Ag2MnSiSe4 [Pmn21], (010) surface by r2SCAN → surface ionisation energy 5.46 eV
CoMnV4O12 [P1] by r2SCAN+U → C24 4.2 GPa, C25 -4.6 GPa, C26 8.4 GPa, C34 5.2 GPa, C35 7.9 GPa, C36 -3.2 GPa
Ta4CdC3 [P63/mmc] by r2SCAN → volume 13.3 Å^3/atom
VMnRuPt [Pmmm] by r2SCAN → crystal density 11.9 g/cm^3
spinel Ge3N4 by r2SCAN0 → formation energy from the elements -0.07 eV/atom; vs experimental value: Ge3N4 (phase not stated): formation enthalpy = -61.9 kJ/mol (298 K)
tetragonal CaY2Sc [P4/mmm, No. 123] by r2SCAN → ρλ along the worst axis 68.4 ×10⁻¹⁶ Ω m²
tetragonal Zn2TiO4, Zn antisite on the Ti site (ZnTi) by r2SCAN with HSE06 band edges → N_unpaired (q = +1) 1, N_unpaired (q = 0) 2, N_unpaired (q = -1) 1, N_unpaired (q = -2) 0.00
orthorhombic K2AuBi [Cmcm, No. 63] by r2SCAN+rVV10 → phonon free energy Fph(50 K) 13 meV atom⁻¹, phonon free energy Fph(100 K) 2 meV atom⁻¹, phonon free energy Fph(200 K) -34 meV atom⁻¹, phonon free energy Fph(298 K) -83 meV atom⁻¹, phonon free energy Fph(600 K) -276 meV atom⁻¹, phonon free energy Fph(1000 K) -593 meV atom⁻¹
Ge3Si2C [P3m1] by r2SCAN (remark: without LO-TO splitting) → highest Γ-point phonon frequency 749 1/cm
orthorhombic SiOF2 [Pnna, No. 52] by r2SCAN+rVV10 → effective hole mass parallel to b 4.6 m_e, mh* (∥ a) 17 m_e
CuMnGaSe3 [Cm] by r2SCAN+DMFT at 600 K, paramagnetic → largest single-axis instantaneous local moment from dynamical mean-field theory 4.80 μ_B, largest long-lived local moment of the paramagnet along a single axis from dynamical mean-field theory 4.78 μ_B
monoclinic CaLaN4 [C2, No. 5] by r2SCAN → 5d orbital population per La atom (occupied states) 1.8, centroid of the occupied La 5d PDOS (EF = 0) -3.87 eV, 4f orbital population per La atom (occupied states) 0.3, centroid of the occupied La 4f PDOS (EF = 0) -2.17 eV, 2p orbital population per N atom (occupied states) 3.6, centroid of the occupied N 2p PDOS (EF = 0) -5.83 eV
rhombohedral ZnInGaO4 [R3m, No. 160], Pt interstitial (Pt_i) by HSE06 → transition level (+4/+2) above Ev 0.99 eV, transition level (+4/+2) below Ec 2.03 eV
Mn2Se3S [P-3m1] by r2SCAN+rVV10 → magnetization 0.58 T, Fermi-level spin polarization 83 %
orthorhombic Yb3Sn5 [Cmcm, No. 63] by r2SCAN → interband ε2 at 3 eV 14, interband ε2 at 5 eV 7.4
SrSnTeO6 [P312], Te vacancy by r2SCAN with HSE06 band edges → N_unpaired (q = +3) 1, N_unpaired (q = +2) 0.00, N_unpaired (q = +1) 1, N_unpaired (q = 0) 0.00, N_unpaired (q = -1) 1, N_unpaired (q = -2) 0.00